First-principles data

HSE06 + spin-orbit coupling run on PtIn₆Ga₂O₈ (space group No. 225) finished: intrinsic σ/τ at 900 K = 0.0019 ×10¹⁸ per Ω m s
HSE06 + spin-orbit coupling run on Ca₂Sb₂O₂Se₃ (space group No. 12) finished: undoped electrical conductivity over relaxation time along the third principal axis at 300 K = 2e-06 ×10¹⁸ per Ω m s, undoped electrical conductivity over relaxation time along the third principal axis at 600 K = 0.0023 ×10¹⁸ per Ω m s, undoped electrical conductivity over relaxation time along the third principal axis at 900 K = 0.032 ×10¹⁸ per Ω m s